Computed values

DFT (r2SCAN) run on α-MnMoO4-type chromium orthovanadate, under 1.5 GPa finished: distance from chromium to the furthest atom in its first coordination sphere = 2.052 angstrom, dilatation ΔV/V = -0.887 %